In4BAs3Sb2 (R3m, No. 160) by PET-OMat-S (machine-learned potential) → cell volume (hexagonal axes, Z = 3) 875.1 Å³
Ca9Y3Co4O24 (P1, No. 1) by r2SCAN+U → cell volume (40 atoms) 498.0 Å³
LaAlF6 (R-3, No. 148) by SevenNet-l3i5 (machine-learned potential) → cell volume (hexagonal axes, Z = 3) 407.0 Å³
MoGeSi (I4mm, No. 107) by DFT (PBEsol) → cell volume 84.36 Å³, number of formula units Z 2, volume per atom 14.06 Å³
AlS2 (P-3m1, No. 164) by rev-vdW-DF2 → cell volume (Z = 1) 52.95 Å³
MgYPdRh (F-43m, No. 216) by SG4 → cell volume (Z = 4) 283.4 Å³, volume per atom 17.71 Å³
rocksalt ScSb (Fm-3m, No. 225) by r2SCAN meta-GGA → cell volume 203.5 Å³, number of atoms in the cell 8
Ca4UON4 (I4/m, No. 87) by r2SCAN meta-GGA → cell volume 293.0 Å³, number of atoms in the cell 20, volume per atom 14.65 Å³